## monoclinic manganese chromium selenide (MnCr2Se6) (space group C2/m), at 600 K
r2SCAN+rVV10 results
frequency below which heat is carried in 100 nm grains (50%): 55 cm-1
frequency below which heat is carried in 100 nm grains (90%): 100 cm-1

## Tl contact to BAs (110)
r2SCAN with HSE06 band edges results
remark: this method failed a lab check: a barrier's change between two contacts on one III–V crystal; this method failed a lab check: a barrier's change between two nitrides or other such compounds on Si or Ge
electron barrier: 1.58 eV
hole barrier: 0.183 eV

## rhombohedral Ca2NBr (space group R-3m)
r2SCAN results
shear modulus: 40 GPa
Young's modulus: 99 GPa

## tetragonal barium scandium oxide (Ba2Sc2O5) (space group P4/mmm), at 300 K
r2SCAN results
median free path (heat carriers): 3.5 nm
median speed (heat carriers): 2.9 km/s
median lifetime (heat carriers): 1.7 ps

## amorphous GeO2, Ir on Ge's site, mean over sites
HSE06 results
remark: this method missed its lab check; a learned potential made the glass; often inside a band
vertical level above valence band (charge -1 to -2): 5.99 eV
vertical level below conduction band (charge -1 to -2): -0.75 eV

## monoclinic BaPd(SeO3)2 (space group C2/c)
r2SCAN results
nearest neighbours (Se–O): 1.67 Å
nearest neighbours (Pd–O): 2.01 Å
nearest neighbours (Ba–O): 2.72 Å

## NdScO3 (space group Pnma)
HSE06 results
bulk modulus: 174 GPa

## monoclinic Na(C2H5O2N)(NO3) (space group Cc)
r2SCAN shifted to the HSE06 gap results
refractive index at long wavelengths: 1.54
electronic permittivity: 2.38
refractive index at 589 nm: 1.56
birefringence at long wavelengths: 0.146
birefringence at 589 nm: 0.156
Abbe number: 51

## orthorhombic NaGa3(N3)N3 (space group Pmn2_1)
r2SCAN results
density: 4.38 g/cm³
energy above competing phases: 117 meV/atom
cohesive energy: 4.16 eV/atom

## monoclinic scandium gallium nitride (ScGa5N6) (space group Cm)
PET-OMAD-S (machine-learned potential) results
shear modulus (Hill average): 79.25 GPa
Young's modulus (Hill average): 205.9 GPa
highest zone-centre vibration of the computed cell: 652.9 cm⁻¹
energy of mixing from GaN and ScN in the F-43m structure: 29.52 meV/atom
Poisson's ratio (Hill average): 0.299
longitudinal speed of sound in a polycrystal: 7.039 km/s

## cubic Ti-Ta-Fe compound TiTaFe2 (space group Fm-3m)
r2SCAN results
theoretical band gap: 0.00 eV

## trigonal thallium vanadium oxide (Tl4V2O7) (space group P-3m1)
r2SCAN results
mean Bader charge (Tl): 0.78 e
mean Bader charge (V): 2.23 e
mean Bader charge (O): -1.08 e